Computed values

- Fe<sub>2</sub>Zn<sub>3</sub>SiS<sub>8</sub> (P2<sub>1</sub>, No. 4): r2SCAN highest magnetic moment on any atom 3.41 μB, spontaneous magnetization 0.00 T, energy by which FM order is favored over the best competing order -491 meV per magnetic atom
- Ga5Al3TeSe7 (P3m1), -2.25% biaxial strain in the (0001) plane, other dimensions held: SCAN calculated bandgap energy 0.41 eV
- SbTe<sub>2</sub> (C2/m, No. 12): rVV10 lowest zone-center optical phonon frequency (negative if imaginary) 14.85 cm-1
- K<sub>2</sub>SCl<sub>4</sub>I<sub>2</sub> (I4/mmm, No. 139): r2SCAN E<sub>form</sub> -1.01 eV/atom
- HgCdMgS<sub>3</sub> (Imm2, No. 44): PET-MAD-S 1.6 (machine-learned potential) E<sub>form</sub> -0.91 eV/atom
- Ni<sub>3</sub>ZrGe<sub>2</sub>Si<sub>2</sub> (Pm, No. 6): SevenNet-l3i5 (machine-learned potential) E<sub>form</sub> -0.44 eV/atom
- RuSn<sub>2</sub>Se<sub>6</sub> (C2/m, No. 12): r2SCAN+rVV10 atomic volume 23.3 Å^3/atom
- CaIrO3 (Pnma), at 600 K: r2SCAN force from third-order IFCs as % of that from second-order IFCs at classical thermal displacements 24, percentage contribution of four-phonon processes to the scattering of heat-carrying phonons 17, percentage of lattice thermal conductivity from wave-like tunnelling 13
- lanthanum ferrite(11-20) slab (R-3c, No. 167), 10.9 Å thick film: HSE06 (remark: doubtful) surface EA 3.62 eV
- Zn<sub>0.5</sub>Ge<sub>0.28</sub>W<sub>0.17</sub>Al<sub>0.05</sub>O<sub>x</sub> glass: r2SCAN+rVV10 (remark: a learned potential made the glass; this method failed its lab check; its conductivities tend to be low) κ at 300 K in the Allen-Feldman model 0.620 W/(m·K), α(300 K) 0.266 mm²/s
- delafossite silver indium oxide (R-3m, No. 166), hole carriers: r2SCAN + spin-orbit coupling (remark: The undoped crystal's own electrons and holes change the coefficient by 10 μV/K or more up to 10¹⁸ per cm³ at 600 K and up to 10¹⁹ at 900 K, and the second set's often at heavier doping and lower temperature too. Those values, of which some even have their sign reversed, hang on the gap, and on giving electrons and holes the same relaxation time. r2SCAN usually makes a gap too narrow. HSE06 gives these bands a gap of 1.61 eV) (PF/τ)_max (300 K) 46 ×10¹⁰ W/(m K² s), (PF/τ)_max (600 K) 79 ×10¹⁰ W/(m K² s), (PF/τ)_max (900 K) 98 ×10¹⁰ W/(m K² s)
- NiSrGe<sub>2</sub>Si (I4mm, No. 107): r2SCAN average QTAIM charge of Sr 1.36 e, average QTAIM charge of Ni -0.48 e, average QTAIM charge of Ge -0.28 e, average QTAIM charge of Si -0.33 e